Calculated properties

* LaOs2Al2B in P4/mmm: r²SCAN orbital-resolved DOS at EF for La 5d (eV⁻¹ per La atom) 0.45, orbital-resolved DOS at EF for La 4f (eV⁻¹ per La atom) 0.062, orbital-resolved DOS at EF for Os 5d (eV⁻¹ per Os atom) 0.42, orbital-resolved DOS at EF for Al 3p (eV⁻¹ per Al atom) 0.17, orbital-resolved DOS at EF for B 2p (eV⁻¹ per B atom) 0.024
* CoPd2O6 in P-31m: r²SCAN+U+rVV10 paramagnetic Curie–Weiss temperature -12 K